Compound	Space group	Method	Result
NaCuIn2S4	I-4	DFT-r2SCAN	hole mass (in the ab plane) 2.2 m_e; hole mass (along c) 1.3 m_e
Ba2LaMnTe5	Cmc21	r²SCAN+rVV10	hole mass (along c) 1.2 m_e; hole mass (along b) 2.2 m_e; hole mass (along a) 2.9 m_e
silver scandium tin sulfide AgScSnS3	Pnma, No. 62	DFT-r2SCAN	hole mass (along b) 0.83 m_e; hole mass (along a) 1.1 m_e; hole mass (along c) 1.7 m_e
lithium manganese scandium sulfide LiMnSc4S8	Cm, No. 8	DFT-r2SCAN	hole mass (at 15° from a) 0.89 m_e; hole mass (along b) 2.2 m_e; hole mass (at 15° from the normal to the ab plane) 2.8 m_e
cerium palladium fluoride CePdF6	P-31c, No. 163	DFT-r2SCAN	hole mass (in the ab plane) 20 m_e; hole mass (along c) 8.2 m_e
Br4 Cl2 K2 Ru1	C2/m, No. 12	r²SCAN+rVV10	hole mass (along b) 1.6 m_e; hole mass (along c) 1.8 m_e
C2H3AgN3O4Re	P-1, No. 2	r²SCAN+rVV10	hole mass (at 11° from b) 3.0 m_e; hole mass (at 11° from a) 7.6 m_e
C12H7Br2N	P2_1, No. 4	r²SCAN+rVV10	hole mass (at 9° from c) 5.8 m_e; hole mass (along b) 9.7 m_e; hole mass (at 9° from the normal to the bc plane) 20 m_e
Po2 Ra1 Tl2	R-3m, No. 166	r²SCAN+rVV10	hole mass (in the ab plane) 0.33 m_e; hole mass (along c) 0.99 m_e
Sn2(PO4)2(SO4)	Cc	DFT-r2SCAN	hole mass (at 20° from a) 3.2 m_e; hole mass (along b) 3.2 m_e; hole mass (at 20° from the normal to the ab plane) 14 m_e
strontium bismuth iron oxide Sr2BiFeO6	P2_1/c, No. 14	r²SCAN+U	hole mass (along b) 0.50 m_e; hole mass (along a) 0.62 m_e
NaBiTeS	R3m	r²SCAN+rVV10	hole mass (in the ab plane) 0.82 m_e; hole mass (along c) 2.0 m_e
Na2ZrTeS2	C2/m	DFT-r2SCAN	hole mass (at 3° from [101]) 0.25 m_e; hole mass (along b) 1.1 m_e; hole mass (at 2° from [10−1]) 1.6 m_e
cesium gadolinium sulfide CsGdS2	R-3m, No. 166	r²SCAN+rVV10	hole mass (in the ab plane) 0.79 m_e; hole mass (along c) 4.9 m_e
RbCmS4	P4/nbm, No. 125	r²SCAN+rVV10	hole mass (in the ab plane) 0.44 m_e
Cs2Hg2UBr6	C2/m	r²SCAN+rVV10	hole mass (at 15° from the normal to the ab plane) 24 m_e; hole mass (at 15° from a) 31 m_e
barium titanium fluoride BaTiF6	R-3m, No. 166	DFT-r2SCAN	hole mass (in the ab plane) 2.5 m_e; hole mass (along c) 10 m_e
radium nickel fluoride RaNi2F6	P-31m, No. 162	r²SCAN+U	hole mass (in the ab plane) 9.4 m_e; hole mass (along c) 14 m_e
F4 Na2 O2 W1	Pbcn, No. 60	DFT-r2SCAN	hole mass (along a) 9.2 m_e; hole mass (along c) 22 m_e
MgZnTe2	Pmc21	r²SCAN+rVV10	hole mass (along a) 0.58 m_e; hole mass (along b) 1.2 m_e; hole mass (along c) 1.5 m_e
barium strontium protactinium nitride Ba3SrPa2N6	C2/m, No. 12	DFT-r2SCAN	hole mass (at 8° from the normal to the bc plane) 0.32 m_e; hole mass (at 8° from c) 3.1 m_e; hole mass (along b) 3.8 m_e
Al4 Ba1 F4 O16 Sr11	P422, No. 89	DFT-r2SCAN	hole mass (in the ab plane) 2.8 m_e; hole mass (along c) 1.6 m_e
sodium scandium technetium oxide Na2Sc2TcO6	C2/m, No. 12	DFT-r2SCAN	hole mass (along b) 5.2 m_e; hole mass (along a) 8.8 m_e
In1 Se1 Te1	P2_1/c, No. 14	r²SCAN+rVV10	hole mass (along b) 0.23 m_e; hole mass (at 6° from the normal to the bc plane) 0.73 m_e; hole mass (at 6° from c) 1.5 m_e